First-principles data

Q: What does DFT (PBEsol) give for Pr$_2$O$_3$ (space group P$\bar{3}$m1)?
A: The cell volume V (5 atoms) is 72.50 Å³.

Q: What does MACE-MPA-0 (machine-learned potential) give for BaCa$_3$O$_4$ (space group Cmmm)?
A: The cell volume V is 257.6 Å³, the number of formula units Z is 2 and the volume per atom is 16.10 Å³.

Q: What does PET-OMAD-S (machine-learned potential) give for LaAu (space group Cmcm) (remark: doubtful: it relaxed to a cell whose proportions differ from the given one's by over 8%)?
A: The cell volume V is 212.9 Å³ and the number of atoms in the cell is 8.

Task: estimate the DFT (r2SCAN) result for Ti$_{16}$Sn$_3$MoO$_{40}$ (space group P1).
Answer: cell volume V (60 atoms) 645.0 Å³

Q: What does PET-OMAD-S (machine-learned potential) give for CaZn$_3$O$_4$ (space group Amm2)?
A: The cell volume V is 216.3 Å³ and the number of atoms in the cell is 16.

Task: estimate the DFT (PBEsol) result for V$_4$NbB$_4$ (space group I4/m).
Answer: cell volume V 196.4 Å³ and number of atoms in the cell 18

Q: What does DFT (r2SCAN) give for RbKNaTiOF$_5$ (space group Imm2)?
A: The cell volume V is 295.2 Å³, the number of atoms in the cell is 20 and the volume per atom is 14.76 Å³.

Task: estimate the r2SCAN+D3(BJ) result for Ga$_2$TeS (space group P6$_3$mc).
Answer: cell volume V 207.2 Å³, number of formula units Z 2 and volume per atom 25.90 Å³

Q: What does DFT (PBEsol) give for NaAg$_2$Cl$_3$ (space group Immm)?
A: The cell volume V (Z = 2) is 268.9 Å³.

Task: estimate the hybrid DFT (HSE06) result for MgPb$_2$S$_3$ (space group P3m1).
Answer: cell volume V (12 atoms) 364.9 Å³

Task: estimate the DFT (r2SCAN) result for LaAl$_4$C$_3$N (space group P$\bar{1}$).
Answer: cell volume V 224.1 Å³ and number of formula units Z 2

Task: estimate the DFT (r2SCAN) result for Ba2CaPt2 (space group P4/mbm).
Answer: cell volume V (Z = 2) 305.7 Å³

Task: estimate the DFT (PBEsol) result for Ti$_4$AuZn (space group C2/m).
Answer: cell volume V 193.1 Å³, number of atoms in the cell 12 and volume per atom 16.09 Å³

Q: What does r2SCAN+rVV10 give for La$_2$Ge$_2$Br (space group I4$_1$/amd)?
A: The cell volume V (20 atoms) is 573.2 Å³ and the volume per atom is 28.66 Å³.

Task: estimate the DFT (PBEsol) result for LuNbCo$_4$ (space group F$\bar{4}$3m).
Answer: cell volume V (24 atoms) 309.1 Å³

Task: estimate the DFT (PBEsol) result for Sc$_3$AlN$_4$ (space group I4/mmm).
Answer: cell volume V 169.3 Å³ and number of formula units Z 2